Simulation summary

Calculations on CsKAgF5 (space group Pmmm) with TASK yield a density of states within about 0.4 eV of the Fermi level of 0.441 states/eV per atom. Calculations on BaRh2P2 (space group I4/mmm) with r2SCAN meta-GGA yield a density of states within about 0.4 eV of the Fermi level of 0.656 states/eV per atom. With GGA-PBEsol, we obtain for Hf3ZrNb2N6 (space group P-6m2) a density of states within about 0.4 eV of the Fermi level of 0.338 states/eV per atom, a shear modulus (Hill average) of 170.5 GPa, a Young's modulus (Hill average) of 428.6 GPa, an elastic constant C11 of 543.0 GPa, an elastic constant C12 of 170.4 GPa and an elastic constant C13 of 162.1 GPa. Calculations on a Ni-on-Mn substitution in MnFe4B2P (space group Fmmm) (1/4 substitution) with HSE06 hybrid DFT yield a density of states within about 0.4 eV of the Fermi level of 0.296 states/eV per atom, a spin polarisation near the Fermi level of -31.62 %, a net spin moment of the cell of 46.59 μB and a largest spin moment on one atom of 3.049 μB.